Within r2SCAN, monoclinic ScOs2O6 (space group P21/m, monoclinic) is found to have a volumetric mass density of 8.96 g/cc, an energy above the lowest-energy combination of other phases of 54 meV/atom, a cohesion energy of 5.94 eV/atom and a DOS at EF of 0.38 per eV per atom.
Within r2SCAN, Li8Pt4GaSb3 (space group P-43m) is found to have a volumetric mass density of 8.68 g/cc, an energy above the lowest-energy combination of other phases of 33 meV/atom, a cohesion energy of 3.58 eV/atom and a DOS at EF of 0.33 per eV per atom.
Experimentally, CsF (Fm-3m) has a density of 4.64 g/cm³ (single crystal) and a cohesive energy of 711 kJ/mol (heats of formation). CsCl-type caesium fluoride (space group Pm-3m, cubic) was studied in r2SCAN, where its volumetric mass density equals 5.25 g/cc, its energy above the lowest-energy combination of other phases equals 72 meV/atom and its cohesion energy equals 3.56 eV/atom.
Within r2SCAN, trigonal NaCu4S4 (space group P-3m1, trigonal) is found to have a volumetric mass density of 4.39 g/cc, an energy above the lowest-energy combination of other phases of 49 meV/atom, a cohesion energy of 3.59 eV/atom and a DOS at EF of 0.24 per eV per atom.
Experimentally, NaI (Fm-3m) has a density of 3.67 g/cm³ (undoped) and a cohesive energy of 120.8 kcal/mol (298 K). Within r2SCAN+rVV10, cubic sodium iodide (space group Fm-3m, cubic) is found to have a volumetric mass density of 3.80 g/cc, an energy above the lowest-energy combination of other phases of -795 meV/atom and a cohesion energy of 2.77 eV/atom.
NBrCl4 (space group R3m) was studied in optB86b-vdW, where its volumetric mass density equals 2.61 g/cc and its energy above the lowest-energy combination of other phases equals 316 meV/atom.
monoclinic LiCrV2O6 (space group C2/c, monoclinic) was studied in PBE, where its volumetric mass density equals 3.81 g/cc, its energy above the lowest-energy combination of other phases equals 67 meV/atom, its cohesion energy equals 5.72 eV/atom and its DOS at EF equals 0.16 per eV per atom.
Within r2SCAN+rVV10, rhombohedral CsGa27Ge25Te26 (space group R3, rhombohedral) is found to have a volumetric mass density of 4.82 g/cc, an energy above the lowest-energy combination of other phases of 49 meV/atom and a cohesion energy of 3.41 eV/atom.
Within r2SCAN, Th3PaO8 (space group R-3m) is found to have a volumetric mass density of 10.10 g/cc, an energy above the lowest-energy combination of other phases of 9 meV/atom and a cohesion energy of 8.00 eV/atom.
monoclinic CsSrVO4 (space group P21/m, monoclinic) was studied in PBE, where its volumetric mass density equals 3.79 g/cc, its energy above the lowest-energy combination of other phases equals -21 meV/atom and its cohesion energy equals 5.50 eV/atom.
orthorhombic SrIrGe2 (space group Cmcm, orthorhombic) was studied in r2SCAN, where its volumetric mass density equals 8.29 g/cc, its energy above the lowest-energy combination of other phases equals 10 meV/atom, its cohesion energy equals 4.82 eV/atom and its DOS at EF equals 0.43 per eV per atom.
Within r2SCAN, hexagonal Ca3Ag3AuP2 (space group P-62m, hexagonal) is found to have a volumetric mass density of 6.26 g/cc, a cohesion energy of 3.53 eV/atom and a DOS at EF of 0.525 per eV per atom.
Within r2SCAN, hexagonal LaRh3Ga2 (space group P6/mmm, hexagonal) is found to have a volumetric mass density of 9.29 g/cc, an energy above the lowest-energy combination of other phases of -70 meV/atom, a cohesion energy of 5.19 eV/atom and a DOS at EF of 0.53 per eV per atom.
BaPtGe (space group P213) was studied in PBE, where its volumetric mass density equals 8.41 g/cc, its energy above the lowest-energy combination of other phases equals -180 meV/atom, its cohesion energy equals 4.63 eV/atom and its DOS at EF equals 0.22 per eV per atom.
Within r2SCAN, Ta6BeGe (space group Pm-3) is found to have a volumetric mass density of 14.55 g/cc, an energy above the lowest-energy combination of other phases of 270 meV/atom, a cohesion energy of 6.93 eV/atom and a DOS at EF of 1.28 per eV per atom.
Within r2SCAN, Sc4Rh7Si6 (space group I4/mmm) is found to have a volumetric mass density of 6.62 g/cc, an energy above the lowest-energy combination of other phases of 69 meV/atom, a cohesion energy of 5.88 eV/atom and a DOS at EF of 0.44 per eV per atom.
In the lab, CaVO3 (Pnma) shows a density of 4.291 g/cm³ (perovskite type, X-ray cell volume). Within r2SCAN+U, orthorhombic CaVO3 (space group Pnma, orthorhombic) is found to have a volumetric mass density of 4.28 g/cc and an energy above the lowest-energy combination of other phases of -7 meV/atom.
tetragonal TaMoOs4Ga2 (space group P4/mmm, tetragonal) was studied in PBE, where its volumetric mass density equals 16.34 g/cc, its energy above the lowest-energy combination of other phases equals 130 meV/atom, its cohesion energy equals 6.74 eV/atom and its DOS at EF equals 0.26 per eV per atom.
Within r2SCAN+U, orthorhombic Ba2Sr2Fe4O11 (space group Cmmm, orthorhombic) is found to have a volumetric mass density of 5.82 g/cc and an energy above the lowest-energy combination of other phases of 17 meV/atom.
Within r2SCAN+U, Li2CoInO4 (space group P2/c) is found to have a volumetric mass density of 5.53 g/cc and an energy above the lowest-energy combination of other phases of 55 meV/atom.
In experiments on Cu2MnSnS4 (I-42m), the density is 4.343 g/cm³ (tetragonal, X-ray density). Within r2SCAN+rVV10, stannite copper manganese tin sulfide is found to have a volumetric mass density of 4.44 g/cc, an energy above the lowest-energy combination of other phases of 10 meV/atom and a cohesion energy of 4.04 eV/atom.
As measured, Sr2BN2I (monoclinic) has a density of 3.936 g/cm³ (calculated from X-ray cell). hexagonal Sr2BN2I (space group P-6m2, hexagonal) was studied in r2SCAN+rVV10, where its volumetric mass density equals 4.09 g/cc, its energy above the lowest-energy combination of other phases equals 16 meV/atom and its cohesion energy equals 5.04 eV/atom.
cubic chromium(II) telluride (space group F-43m, cubic) was studied in r2SCAN, where its volumetric mass density equals 4.90 g/cc, its energy above the lowest-energy combination of other phases equals 191 meV/atom, its cohesion energy equals 3.09 eV/atom and its DOS at EF equals 0.60 per eV per atom.
Within PBE, rhombohedral La2Pt3Bi (space group R-3m, rhombohedral) is found to have a volumetric mass density of 13.19 g/cc, an energy above the lowest-energy combination of other phases of 235 meV/atom, a cohesion energy of 5.42 eV/atom and a DOS at EF of 0.65 per eV per atom.
In experiments on Cs2ThO3 (cubic), the density is 6.349 g/cm³ (theoretical (X-ray) density). orthorhombic caesium thorate (space group Cmc21, orthorhombic) was studied in r2SCAN, where its volumetric mass density equals 5.97 g/cc, its energy above the lowest-energy combination of other phases equals 49 meV/atom and its cohesion energy equals 5.28 eV/atom.
tetragonal copper cobaltite (space group I41/amd, tetragonal) was studied in r2SCAN, where its volumetric mass density equals 6.35 g/cc, its energy above the lowest-energy combination of other phases equals -8 meV/atom and its cohesion energy equals 4.72 eV/atom.
Measurements on CsBr (Pm-3m) find a density of 4.45 g/cm³ (CsCl structure, 293 K, X-ray) and a cohesive energy of 141.9 kcal/mol. Within r2SCAN, CsCl-type caesium bromide (space group Pm-3m, cubic) is found to have a volumetric mass density of 4.37 g/cc, an energy above the lowest-energy combination of other phases of -297 meV/atom and a cohesion energy of 3.03 eV/atom.
Within PBEsol, tetragonal CsLaRu2O7 (space group P4/mmm, tetragonal) is found to have a volumetric mass density of 6.12 g/cc and a DOS at EF of 0.19 per eV per atom.
PtGaAl (space group R-3m) was studied in r2SCAN, where its volumetric mass density equals 9.36 g/cc, its energy above the lowest-energy combination of other phases equals 4 meV/atom, its cohesion energy equals 4.84 eV/atom and its DOS at EF equals 0.36 per eV per atom.
Within r2SCAN+U+rVV10, monoclinic Be2MnF6 (space group C2/c, monoclinic) is found to have a volumetric mass density of 2.97 g/cc and an energy above the lowest-energy combination of other phases of 25 meV/atom.
Within r2SCAN, triclinic Li5B3O4F6 (space group P1, triclinic) is found to have a volumetric mass density of 2.66 g/cc and a cohesion energy of 5.26 eV/atom.
hexagonal Mo2NH (space group P63/mmc, hexagonal) (NM calculation) was studied in r2SCAN, where its volumetric mass density equals 9.25 g/cc, its cohesion energy equals 4.95 eV/atom and its DOS at EF equals 0.27 per eV per atom.